Computed values

CrMn2Si (Fm-3m), (110) surface, 3.9 Å film by PBEsol+DMFT -> γel 36.260 mJ/(mol K²)